Calculated properties

We ran PET-OMAD-S (machine-learned potential) on Pb2Si6C7Ge (space group R3m, No. 160) and found that its volume of the conventional unit cell (hexagonal axes) is 634.3 Å³ and its number of formula units Z is 3.
We ran DFT (LDA) on rock-salt HfN (space group Fm-3m) and found that its unit cell volume is 89.03 Å³ and its number of formula units Z is 4.
When Au3Ag2Sn (space group R32, No. 155) is calculated with hybrid DFT (HSE06), the volume of the unit cell (hexagonal axes) is 330.3 Å³, the number of atoms in the cell is 18 and the volume per atom is 18.35 Å³.
When NaCoO2 (space group P-3m1) is calculated with DFT-PBEsol, the cell volume (Z = 1) is 37.78 Å³ and the volume per atom is 9.446 Å³.
When Ba5La3Te8 (space group R-3m) is calculated with r2SCAN+rVV10, the volume of the unit cell (hexagonal axes) is 1864 Å³, the number of atoms in the cell is 48 and the volume per atom is 38.84 Å³.
When B28C3 (space group P1, No. 1) is calculated with DFT (r2SCAN), the conventional cell volume (31 atoms) is 223.5 Å³.
When zinc-blende GaAs (space group F-43m) is calculated with DFT-PBEsol, the cell volume is 181.5 Å³, the number of formula units Z is 4 and the volume per atom is 22.68 Å³.
When Hf2CrSi2 (space group P4/mbm, No. 127) is calculated with DFT-PBEsol, the unit cell volume (10 atoms) is 156.5 Å³.
We ran HSE06+D3 on In2Ga6Se7S (space group Cm, No. 8) and found that its volume of the unit cell is 833.4 Å³, its number of formula units Z is 2 and its volume per atom is 26.04 Å³.
When Na2YInO4 (space group R-3m, No. 166) is calculated with r2SCAN+rVV10, the unit cell volume (hexagonal axes, 24 atoms) is 310.1 Å³.
We ran r2SCAN+rVV10 on Pd5Te4 (space group C2/m) and found that its unit cell volume (18 atoms) is 393.1 Å³ and its volume per atom is 21.84 Å³.
We ran MACE-MPA-0 (machine-learned potential) on ErTi3N4 (space group P63/mmc, No. 194) and found that its cell volume is 167.2 Å³, its number of atoms in the cell is 16 and its volume per atom is 10.45 Å³.
When Mn2AlIn (space group P4/mmm, No. 123) is calculated with DFT (LDA), the volume of the conventional unit cell is 55.82 Å³ and the number of atoms in the cell is 4.
We ran DFT (r2SCAN) on Ba2YVO6 (space group Fm-3m, No. 225) and found that its unit cell volume is 562.4 Å³ and its number of formula units Z is 4.
We ran r2SCAN+U on Sr3LaV2O8 (space group Amm2, No. 38) and found that its volume of the conventional unit cell is 373.8 Å³ and its number of atoms in the cell is 28.
We ran DFT (r2SCAN) on Ca9In10Si12O48 (space group F222, No. 22) and found that its cell volume is 3713 Å³, its number of formula units Z is 4 and its volume per atom is 11.75 Å³.